DFT results

Crystal  Space group  System  Theory  Remark  Result
CaLa4Mg2  R-3m  -  DFT-r2SCAN  -  Ca 3d partial density of states at the Fermi level per eV per Ca atom 0.66; La 5d partial density of states at the Fermi level per eV per La atom 1.27; La 4f partial density of states at the Fermi level per eV per La atom 0.13
PdTiF$_{6}$  R$\bar{3}$, no. 148  -  DFT-r2SCAN  -  Neel temperature 25 K; T$_{ord}$ (mean field) 33 K; θ$_{CW}$ -40 K; width of the magnon spectrum 9.5 meV; highest magnon speed 6.1 km/s
Fe9Mo3Co2  Amm2  at 10 GPa  DFT-r2SCAN  doubtful  longest center-to-vertex distance in the Mo coordination polyhedron 2.886 Å; (V − V$_{0}$)/V$_{0}$ -4.360 %
HfIr3  Pm-3m  (110) surface  DFT-r2SCAN  -  γ$_{surf}$ 2.96 J m-2
Hf$_{3}$Cu$_{4}$Si$_{4}$(001)  Immm, no. 71  top layer Hf, then 2 Cu and, on the other side, top layer HfSi$_{2}$, then Hf  DFT-r2SCAN  -  average surface energy of the two slab faces 1.89 J m-2; tensile surface stress averaged over both faces and all in-plane directions 2.3 N/m
CaGa$_{4}$O$_{7}$  C2/c, no. 15  -  DFT-r2SCAN  -  density ρ 4.41 g cm⁻³; E$_{compound}$ − E$_{competing}$ phases -2 meV/atom; cohesive energy 5.08 eV/atom
Ac$_{2}$CoRhO$_{6}$  P2$_{1}$/c, no. 14  -  r2SCAN+U  -  Co 3d electron count per atom (filled states) 7.1; DOS-weighted average of E − E$_{F}$ over occupied Co 3d states -3.37 eV; Rh 4d electron count per atom (filled states) 7.0; DOS-weighted average of E − E$_{F}$ over occupied Rh 4d states -3.29 eV; Ac 6d electron count per atom (filled states) 1.1; DOS-weighted average of E − E$_{F}$ over occupied Ac 6d states -3.75 eV
cadmium telluromolybdate (CdMoTeO$_{6}$)  P$\bar{4}$2$_{1}$m, no. 113  -  r2SCAN+rVV10  -  d$_{NN}$(Mo–O) 1.71 Å; d$_{NN}$(Te–O) 1.89 Å; d$_{NN}$(Cd–O) 2.22 Å
Ba$_{2}$Ni$_{2}$CuN$_{2}$  Cmce, no. 64  -  DFT-r2SCAN  -  V$_{zz}$ at the N nucleus -1.97 ×10²¹ V/m²; η$_{Q}$(N) 0.96; N quadrupolar coupling constant C$_{Q}$ (absolute value) 0.972 MHz; frequency of the uppermost N NQR line 0.963 MHz
CaAuZn$_{2}$Si  I4mm, no. 107  -  DFT-r2SCAN  -  Zn quadrupolar coupling constant C$_{Q}$ (absolute value) 7.26 MHz; frequency of the uppermost Zn NQR line 2.16 MHz; V$_{zz}$ at the Si nucleus 1.47 ×10²¹ V/m²; η$_{Q}$(Si) 0.00
Na$_{2}$AcBiSe$_{4}$  P2/m, no. 10  -  DFT-r2SCAN  -  heat of formation -1.42 eV/atom
Ca$_{2}$VO$_{3}$  P$\bar{3}$m1, no. 164  -  r2SCAN+SOC  -  MAE density 0.083 MJ/m³; anisotropy energy E$_{ani}$ 0.038 meV per magnetic atom
ZrRh$_{2}$Li  P4/mmm, no. 123  under +3.6% shear between [110] and [001]  HSE12  -  lowest zone-center optical phonon frequency (negative if imaginary) 131.6 cm^-1
SrCuScSeS$_{2}$  Cmcm, no. 63  -  r2SCAN+SOC  The undoped crystal's own electrons and holes change the coefficient by 10 μV/K or more up to 10¹⁸ per cm³ at 900 K, and the second set's often at heavier doping and lower temperature too. Those values hang on the gap, and on giving electrons and holes the same relaxation time. r2SCAN usually makes a gap too narrow. HSE06 gives these bands a gap of 1.68 eV  intrinsic Seebeck coefficient at 600 K 10 uV/K
Y2Ir7B3  P6/mmm  -  DFT-r2SCAN  -  absorption cross section per unit volume of a small sphere in water from 400 to 700 nm 11 μm²/μm³; absorption cross section per unit volume of a small sphere in water from 700 to 1350 nm 4.5 μm²/μm³
Na$_{2}$GaTiCl$_{6}$  P1, no. 1  -  r2SCAN+U+rVV10 shifted to the HSE06 gap  -  index of refraction at 589 nm approximately perpendicular to the bc-plane 1.89; refractive index at 589 nm at 36° to the c axis 1.93; n (λ = 589 nm, E at 37° to b) 1.94